DFT results

| compound | symmetry | case | method | remark | result | observed |
|---|---|---|---|---|---|---|
| MgZrPbO5 | P-1 | - | PBEsol | - | elastic Debye temperature 424.2 K | - |
| ZrTiZnGa(100) slab | I-4m2 | thickness t = 6.2 Å | HISS+SOC | - | density of states within about 0.2 eV of the Fermi level 0.502 states/eV per atom | - |
| In2AlN3 | Cmc2_1 | - | r2SCAN | - | strongest Raman line 482 cm-1; strongest Raman line percent of area 17; strongest Raman line efficiency 130 ×10⁻⁹ per cm per sr; total Raman efficiency 780 ×10⁻⁹ per cm per sr; mean electronic permittivity 6.09 | - |
| B1 AlN | - | -0.75% [001] uniaxial strain | PBEsol | - | mean electron mass 0.40 m_e | - |
| RbCuSb2Se4·H2O | Pnma | - | r2SCAN | - | distance to the next valence band 0.00 eV | - |
| KRhSe2 | R3m | - | r2SCAN | - | lowest optical phonon at the zone centre (negative if imaginary) 101.7 cm⁻¹ | - |
| SrTaO2N | Cc | at 300 K | r2SCAN | - | lattice thermal conductivity within one 100 nm grain (a) 4.2 W/(m K); lattice thermal conductivity within one 100 nm grain (b) 3.4 W/(m K); lattice thermal conductivity within one 100 nm grain (c) 4.0 W/(m K) | - |
| BaPt2Si2 | C2/c | - | r2SCAN | - | states at the Fermi level 0.31 per eV per atom | - |
| β-Ga2O3 | - | Bi replacing Ga, Wyck. 4i, x/a = 0.34, y/b = 0, z/c = 0.19 | r2SCAN with HSE06 band edges | further charges may be stable | zero phonon line (hole capture at charge 0) 2.11 eV; relaxation energy (hole capture at charge 0) 0.87 eV; mean phonon energy (hole capture at charge 0) 65 meV; lower bound on the Huang Rhys factor (hole capture at charge 0) 13.4; classical barrier to nonradiative capture (hole capture at charge 0) 0.44 eV; emission peak if radiative (hole capture at charge 0) 1.24 eV | - |
| Ca2MgMoN4 | Pmn2_1 | - | r2SCAN | - | electron mass (along a) 1.3 m_e; electron mass (along b) 3.1 m_e; electron mass (along c) 3.9 m_e | - |
| Sr3LuRhO6 | R-3c | - | r2SCAN | - | energy above hull 0.0 meV/atom; cohesive energy 5.76 eV/atom; density 6.86 g/cm³ | - |
| ScGeTaO6 | P4_2nm | T = 300 K | r2SCAN | - | frequency below which heat is carried in 100 nm grains (50%) 94 cm-1; frequency below which heat is carried in 100 nm grains (90%) 288 cm-1 | - |
| BiInS2 | C2/m | - | r2SCAN+rVV10 | - | permittivity at 633 nm (ε1) 13; permittivity at 633 nm (ε2) 5.4 | - |
| Pt(110) on an In2Ge2O7(110) substrate | - | - | r2SCAN+rVV10 | - | shortest distance across 2.10 Å; interface dipole -0.159 eV | - |
| YZnF5 | C2/c | - | r2SCAN | - | electrons per atom (filled shells, Y 4d) 0.9; band centre from the valence band top (filled shells, Y 4d) -3.20 eV; electrons per atom (filled shells, Zn 3d) 10; band centre from the valence band top (filled shells, Zn 3d) -2.83 eV; electrons per atom (filled shells, F 2p) 5.7; band centre from the valence band top (filled shells, F 2p) -2.64 eV | - |
| SrBiO2Cl | Cmcm | - | r2SCAN+rVV10 | - | density 6.17 g/cm³; energy above competing phases -55 meV/atom; cohesive energy 4.57 eV/atom | - |
| Ti2AlN/AlN(10-10) Schottky junction | - | - | r2SCAN with HSE06 band edges | this method failed its lab check | electron barrier 3.05 eV; hole barrier 2.56 eV | - |
| B-Nb2O5 | - | Gd replacing Nb, site fraction 1/8 | HSE06 | doubtful | calculated widest gap near the Fermi level 1.601 eV | Nb2O5 (phase not stated): band gap = 3.4 eV (n-type) |
| GdScS3 | Pnma | T = 600 K | r2SCAN | - | lattice thermal conductivity 1.2 W/(m K); isotopically pure lattice thermal conductivity 1.2 W/(m K); lattice thermal conductivity in 100 nm grains 1.0 W/(m K); lattice thermal diffusivity 0.62 mm²/s; isochoric heat capacity 1.88 MJ/(m³ K); heat capacity weighted anharmonic linewidth percent of frequency 5.3 | - |
| TeSeO4 | Pmc21 | - | PBEsol | - | mean electron mass 0.88 m_e | - |
| Ti5O8 | P1 | - | r2SCAN+U | - | gap slope with pressure -13.8 meV/GPa; calculated gap slope with log volume 2.51 eV; log moment slope with log volume 0.34; hydrostatic bulk modulus 182 GPa | - |
| CaTiRuO6 | P-3 | - | r2SCAN | - | net moment 0.22 μB/atom | - |
| CrBO3 | R-3c | - | r2SCAN+U | - | mean electron mass 2.20 m_e | - |
| Ho3ScO6 | R-3 | - | r2SCAN | - | bulk modulus 164 GPa | - |